Calculated properties

crystal; symmetry; theory; EFG tensor eigenvalue V_zz for Na [×10²¹ V/m²]; asymmetry parameter η of the Na EFG tensor; magnitude of the Na quadrupole coupling constant [MHz]; highest-frequency Na NQR line [MHz]; EFG tensor eigenvalue V_zz for Ba [×10²¹ V/m²]; asymmetry parameter η of the Ba EFG tensor
NaBaUN3; C2/c; r2SCAN meta-GGA; 1.01; 0.33; 2.53; 1.29; 5.14; 0.18